We ran DFT-r2SCAN on a (0001) slab of Al8Mg3La (P3m1) and found that its OH adsorption energy (r2SCAN) is -1.57 eV, its energy of chlorine adsorption with the regularized-restored SCAN (r²SCAN) functional is -1.98 eV and its difference in adsorption energy (Cl minus OH) at the r2SCAN level is -0.404 eV.